Simulation summary

Calculations on CsHF₃ (space group P2₁/c, no. 14) with r2SCAN yield an E above hull of 20 meV atom⁻¹, a cohesive energy of the solid of 3.06 eV atom⁻¹ and a crystallographic density D_x of 3.33 g/cm³.
With r2SCAN+rVV10, we obtain for C₂₈H₃₀N₄O₂S₂ (space group P1̄, no. 2) an E above hull of 159 meV atom⁻¹, a cohesive energy of the solid of 4.92 eV atom⁻¹ and a crystallographic density D_x of 1.43 g/cm³.
Calculations on La₂Zn₂O₅ (space group Pnma, no. 62) with r2SCAN yield an E above hull of 52 meV atom⁻¹, a cohesive energy of the solid of 5.50 eV atom⁻¹ and a crystallographic density D_x of 6.49 g/cm³.
With r2SCAN, we obtain for K3Nb3O6(BO3)2 (space group P31m) an E above hull of 0.0 meV atom⁻¹, a cohesive energy of the solid of 6.16 eV atom⁻¹ and a crystallographic density D_x of 3.82 g/cm³.
With r2SCAN+rVV10, we obtain for Tl₄AtCl₃ (space group Cmmm, no. 65) an E above hull of 56 meV atom⁻¹, a crystallographic density D_x of 6.70 g/cm³ and a heat of formation with spin-orbit effects included of -0.901 eV atom⁻¹.
With r2SCAN+U+rVV10, we obtain for caesium silver iron chloride double perovskite an E above hull of 0.0 meV atom⁻¹ and a crystallographic density D_x of 4.03 g/cm³.
Calculations on AlSbI6 (space group C2/m) with r2SCAN+rVV10 yield an E above hull of 5 meV atom⁻¹, a cohesive energy of the solid of 2.45 eV atom⁻¹, a crystallographic density D_x of 4.48 g/cm³ and a heat of formation with spin-orbit effects included of -0.531 eV atom⁻¹. Experiment gives AlSbI6 (monoclinic) a density of 4.39 g/cm³ (calculated from X-ray cell).
Calculations on Zn2WO4 (space group C2/c) with r2SCAN+U yield an E above hull of 133 meV atom⁻¹ and a crystallographic density D_x of 6.71 g/cm³.